{"formula": "Pb₄Sn₃Se₂Te₅", "sg": "R3m", "xc": "r2SCAN", "remark": "doubtful: the cell may not be fully relaxed", "mean distance to the nearest neighbour [Å]": 3.148, "shortest distance from Sn to its first shell of neighbours [Å]": 3.032, "longest distance from Sn to its first shell of neighbours [Å]": 3.213}
{"formula": "ZnO (zinc oxide)", "case": "-3% biaxial strain in (10-10), no Poisson relaxation", "xc": "HSE06", "mean distance to the nearest neighbour [Å]": 1.937, "shortest distance from Zn to its first shell of neighbours [Å]": 1.937, "longest distance from Zn to its first shell of neighbours [Å]": 1.950}
{"formula": "LiTeF₆", "sg": "Fm-3m", "case": "in the AgTeF₆ lattice", "xc": "r2SCAN", "mean distance to the nearest neighbour [Å]": 2.015, "mean distance from the Li site to its 6 nearest neighbours [Å]": 2.330}
{"formula": "PbGe₃O₈", "sg": "P2/m", "case": "in the SnGe₃O₈ lattice", "xc": "r2SCAN", "mean distance to the nearest neighbour [Å]": 1.880, "mean distance from the Pb site to its 6 nearest neighbours [Å]": 2.095}
{"formula": "MoVC", "sg": "I-42d", "case": "on the lattice of TiVC", "xc": "r2SCAN", "mean distance to the nearest neighbour [Å]": 2.026, "mean distance from the Mo site to its 3 nearest neighbours [Å]": 2.091}
{"formula": "Y₆In₂N (yttrium indium nitride)", "sg": "Fm-3m", "case": "(111) surface, 16.6 Å slab", "xc": "r2SCAN", "mean distance to the nearest neighbour [Å]": 2.603, "distance between the film's outermost nuclei [Å]": 14.15, "shortest distance between two atoms [Å]": 2.348}
{"formula": "Al₅BN₆", "sg": "P31m", "case": "ε = +3% along [0001], all other strain components zero", "xc": "r2SCAN", "mean distance to the nearest neighbour [Å]": 1.781, "shortest distance from B to its first shell of neighbours [Å]": 1.651, "longest distance from B to its first shell of neighbours [Å]": 1.653}
{"formula": "intermetallic BaCuBi(11-20) slab", "sg": "P-6m2", "case": "4.6 Å slab", "xc": "r2SCAN", "mean distance to the nearest neighbour [Å]": 2.774, "distance between the film's outermost nuclei [Å]": 2.685, "shortest distance between two atoms [Å]": 2.548}
{"formula": "AgSn₂Sb (silver tin antimonide)", "sg": "R-3m", "case": "(11-20) surface, 6.3 Å slab", "xc": "r2SCAN", "mean distance to the nearest neighbour [Å]": 2.824, "distance between the film's outermost nuclei [Å]": 4.320, "shortest distance between two atoms [Å]": 2.711}
{"formula": "In₅Ga₂As₇ (indium gallium arsenide)", "sg": "R3m", "case": "in the In₅Ga₂P₇ lattice", "xc": "r2SCAN", "mean distance to the nearest neighbour [Å]": 2.482, "mean distance from the As site to its 4 nearest neighbours [Å]": 2.506}
{"formula": "ScNiAlN (scandium nickel aluminum nitride)", "sg": "P4/nmm", "case": "(100) surface, 9.9 Å slab", "xc": "r2SCAN", "mean distance to the nearest neighbour [Å]": 2.066, "distance between the film's outermost nuclei [Å]": 9.007, "shortest distance between two atoms [Å]": 1.861}
{"formula": "CdZn3S3Se", "sg": "Cm", "case": "(010) surface, 9.8 Å film", "xc": "HSE06", "mean distance to the nearest neighbour [Å]": 2.345, "distance between the film's outermost nuclei [Å]": 8.332, "shortest distance between two atoms [Å]": 2.253}